Calculated properties

Calculations on Ti2TaSn in Cmcm with optPBE-vdW yield a cell volume of 291.3 Å³, a number of atoms in the cell of 16 and a volume per atom of 18.20 Å³. Calculations on SiSTe in R-3m with rVV10 yield a cell volume (hexagonal axes) of 420.0 Å³ and a number of formula units Z of 6. With PBE+D3(BJ), we obtain for WSeTe in #160 a cell volume (hexagonal axes) of 197.6 Å³, a number of atoms in the cell of 9 and a volume per atom of 21.95 Å³. Calculations on Ti2CrIr2NiIn2 in #115 with DFT-LDA yield a cell volume (Z = 1) of 116.2 Å³. Calculations on In2AlN3 in #156 with r²SCAN yield a cell volume (Z = 1) of 83.03 Å³ and a volume per atom of 13.84 Å³. With GGA-PBEsol, we obtain for WNbCSn in #164 a cell volume of 120.2 Å³ and a number of atoms in the cell of 8. Calculations on MgZn4Te5 in R3m with HSE06+D3 yield a cell volume (hexagonal axes) of 852.6 Å³, a number of formula units Z of 3 and a volume per atom of 28.42 Å³. With r²SCAN+rVV10, we obtain for (CO2)(BF3)2 in #2 a cell volume of 142.3 Å³ and a number of formula units Z of 1. With MACE-MPA-0 (machine-learned potential), we obtain for ZrTa4Mo in #38 a cell volume of 220.2 Å³ and a number of atoms in the cell of 12. With HSE, we obtain for Sc2In3YN6 in #156 a cell volume of 149.2 Å³ and a number of atoms in the cell of 12. With r²SCAN, we obtain for Sc3IrCu2 in #164 a cell volume of 201.7 Å³ and a number of atoms in the cell of 12. Calculations on BiNi2GaO6 in #146 with HSE yield a cell volume (hexagonal axes, 30 atoms) of 318.9 Å³ and a volume per atom of 10.63 Å³. With MACE-MPA-0 (machine-learned potential), we obtain for Na2LiInBr2Cl4 in #1 a cell volume of 278.1 Å³, a number of atoms in the cell of 10 and a volume per atom of 27.81 Å³. Calculations on Li10SiP2S12 in P42mc with HSE yield a cell volume (50 atoms) of 959.4 Å³. Calculations on Ti8C3O3N in #166 with r²SCAN yield a cell volume (hexagonal axes) of 471.6 Å³ and a number of atoms in the cell of 45. With DFT-LDA, we obtain for TiSnS4 in Imma a cell volume (24 atoms) of 488.5 Å³. Calculations on Hf2ZrV9 in #166 with r²SCAN yield a cell volume (hexagonal axes) of 581.8 Å³, a number of atoms in the cell of 36 and a volume per atom of 16.16 Å³. With PET-OMat-S (machine-learned potential), we obtain for LiSc in P4/mmm a cell volume (8 atoms) of 179.1 Å³ and a volume per atom of 22.39 Å³. Calculations on K3Cu3W2S7 in #4 with r²SCAN yield a cell volume of 773.7 Å³ and a number of formula units Z of 2. Calculations on MgHgZn3S5 in #160 with r²SCAN yield a cell volume (hexagonal axes) of 641.5 Å³ and a number of formula units Z of 3. With GGA-PBE, we obtain for Cs3Rh2Cl9 in R3m a cell volume (hexagonal axes, Z = 3) of 1324 Å³. Calculations on PbSi9 in #160 with PET-OMat-S (machine-learned potential) yield a cell volume (hexagonal axes) of 663.0 Å³ and a number of formula units Z of 3. With r²SCAN, we obtain for Mo6AgC in #8 a cell volume of 2346 Å³ and a number of formula units Z of 20. With DFT-LDA, we obtain for PbSiSb2 in #160 a cell volume (hexagonal axes, Z = 3) of 400.7 Å³. With r²SCAN, we obtain for Tl2CdGeTe4 in #121 a cell volume of 522.3 Å³ and a number of formula units Z of 2. Calculations on BaNiGa2 in #166 with SevenNet-0 (machine-learned potential) yield a cell volume (hexagonal axes) of 280.6 Å³ and a number of formula units Z of 3. With DFT-LDA, we obtain for BaPt2As in #122 a cell volume (16 atoms) of 421.4 Å³. Calculations on La2GaAl2Ge in #187 with r²SCAN yield a cell volume (Z = 1) of 144.8 Å³. Calculations on WIr3 in #221 with r²SCAN yield a cell volume (4 atoms) of 58.28 Å³. With rev-vdW-DF2, we obtain for AlB5P6 in #38 a cell volume (24 atoms) of 408.9 Å³. With GGA-PBEsol, we obtain for 2H-BaCoO3 in P63/mmc a cell volume (10 atoms) of 127.1 Å³. With GGA-PBEsol, we obtain for FeCoNi6 in P4/mmm a cell volume (8 atoms) of 84.12 Å³ and a volume per atom of 10.52 Å³.